First-principles data

rhombohedral CuK4RbSb2 in R-3m, #166; AM05; conventional cell volume (hexagonal axes): 876.5 Å³; number of atoms in the cell: 24
Nb2O5 in Pmmn; r2SCAN+rVV10; conventional cell volume: 195.0 Å³; number of formula units Z: 2
tetragonal InRhSc2 in P4/mmm, #123; r²SCAN; conventional cell volume (Z = 1): 78.32 Å³; volume per atom: 19.58 Å³
A15 IrNb3; rMS-RPBEl; conventional cell volume: 135.2 Å³; number of atoms in the cell: 8; volume per atom: 16.90 Å³
SrMgGe3 in Cmcm; r²SCAN; conventional cell volume (20 atoms): 469.2 Å³
Chevrel-phase MnMo6Se8 in R-3, #148; r²SCAN; conventional cell volume (hexagonal axes): 924.3 Å³; number of atoms in the cell: 45
tetragonal Ge in P43212, #96; LDA; conventional cell volume (12 atoms): 243.1 Å³
tetragonal NbPt in P4/nmm, #129; r²SCAN; conventional cell volume: 66.16 Å³; number of formula units Z: 2
cubic La3O12Sc5 in Ia-3d, #230; HSE06+D3; conventional cell volume (160 atoms): 2210 Å³
LiGe2N3 in Cmc21; HSE; conventional cell volume (Z = 4): 264.5 Å³
orthorhombic N4Ta3 in Cmcm, #63; r²SCAN; conventional cell volume: 303.0 Å³; number of formula units Z: 4; volume per atom: 10.82 Å³
CaF2-type NiSi2; CHGNet 0.3.0 (machine-learned potential); conventional cell volume: 157.2 Å³; number of atoms in the cell: 12
orthorhombic F6Pb2RbTl in Pmc21, #26; r2SCAN+rVV10; conventional cell volume: 381.0 Å³; number of atoms in the cell: 20
hexagonal AgIn3IrPdY3 in P-6, #174; r²SCAN; conventional cell volume (9 atoms): 198.5 Å³
rhombohedral C7Hf6Ta in R-3m, #166; GGA-PBEsol; conventional cell volume (hexagonal axes): 506.8 Å³; number of atoms in the cell: 42
TlAgMg23Cd7O32 in Cm; r2SCANh; conventional cell volume: 1650 Å³; number of formula units Z: 2; volume per atom: 12.89 Å³
tetragonal CaRhSi in P4/nmm, #129; HSE; conventional cell volume (6 atoms): 117.4 Å³; volume per atom: 19.56 Å³
MnGa3O6 in P-1; r²SCAN; conventional cell volume (Z = 2): 213.8 Å³; volume per atom: 10.69 Å³
orthorhombic InN4Sc2Y in Pmmm, #47; MACE-MPA-0 (machine-learned potential); conventional cell volume: 101.6 Å³; number of formula units Z: 1
monoclinic O6Se2Si in P21/c, #14; r2SCAN+D4; conventional cell volume (Z = 2): 231.7 Å³
tetragonal Cu5Nb4O4Rb7Te12 in P42/mcm, #132; r²SCAN; conventional cell volume: 2192 Å³; number of atoms in the cell: 64
cubic NbSn in Pm-3m, #221; PET-OMat-S (machine-learned potential); conventional cell volume: 40.09 Å³; number of atoms in the cell: 2
orthorhombic CrMgO4V in Imma, #74; r2SCAN+U; conventional cell volume: 295.1 Å³; number of formula units Z: 4
hexagonal CIn2O in P-6m2, #187; GGA-PBE; conventional cell volume (4 atoms): 63.80 Å³